DFT results

Calculations on C15H15NO5 [P-1] with r2SCAN+rVV10 yield an electrons per atom (filled shells, C 2p) of 2.6, a band centre from the valence band top (filled shells, C 2p) of -5.22 eV, an electrons per atom (filled shells, H 1s) of 0.7, a band centre from the valence band top (filled shells, H 1s) of -5.40 eV, an electrons per atom (filled shells, O 2p) of 4.4 and a band centre from the valence band top (filled shells, O 2p) of -3.87 eV. With r2SCAN, we obtain for La2Ni4Ge3As [P4mm] an electrons per atom (filled shells, Ge 4s) of 1.4, a band centre from the Fermi level (filled shells, Ge 4s) of -9.02 eV, an electrons per atom (filled shells, Ge 4p) of 3.0, a band centre from the Fermi level (filled shells, Ge 4p) of -3.24 eV, an electrons per atom (filled shells, As 4s) of 1.5 and a band centre from the Fermi level (filled shells, As 4s) of -11.78 eV.